DFT results

Q: What does GFN1-xTB (tight binding) give for V$_6$C$_3$N$_2$ in C2/m?
A: The cell volume is 199.2 Å³ and the number of atoms in the cell is 22.

Task: estimate the r2SCAN+D4 result for C20H16Br2 in P-1.
Answer: unit-cell volume 394.5 Å³, number of formula units Z 1 and volume per atom 10.38 Å³

Task: estimate the HSE06 hybrid DFT result for zinc orthoborate (Zn$_3$(BO$_3$)$_2$) in R$\bar{3}$c.
Answer: cell volume V (hexagonal axes, Z = 6) 766.9 Å³ and volume per atom 11.62 Å³

Task: estimate the TM result for In$_2$Al$_4$P$_3$Sb$_3$ in P3m1.
Answer: volume of the unit cell 311.7 Å³ and number of formula units Z 1

Task: estimate the HSE06 hybrid DFT result for Co$_2$Ga$_2$Sn in P$\bar{3}$m1.
Answer: unit-cell volume (5 atoms) 73.09 Å³

Q: What does DFT-LDA give for HfZr$_2$WCl$_{12}$ in R$\bar{3}$m?
A: The unit cell volume (hexagonal axes, 48 atoms) is 1358 Å³.

Task: estimate the DFT (PBEsol) result for Sr2Cu2SiGe3 in Pm.
Answer: volume of the unit cell (8 atoms) 158.3 Å³

Task: estimate the r2SCAN+rVV10 result for K$_2$SbAsSe$_4$ in C2.
Answer: cell volume V (16 atoms) 505.8 Å³ and volume per atom 31.61 Å³

Task: estimate the MACE-MPA-0 (machine-learned potential) result for Sc$_2$NiAl in P4/mmm.
Answer: unit cell volume (Z = 1) 70.71 Å³ and volume per atom 17.68 Å³

Task: estimate the r2SCANh result for Bi4Ge3O12 in I-43d.
Answer: unit cell volume (76 atoms) 1167 Å³

Task: estimate the DFT (PBEsol) result for TaVO$_5$ in P2$_1$/m.
Answer: cell volume 178.2 Å³ and number of atoms in the cell 14

Q: What does rev-vdW-DF2 give for perovskite lanthanum rhodate?
A: The cell volume (Z = 4) is 251.0 Å³.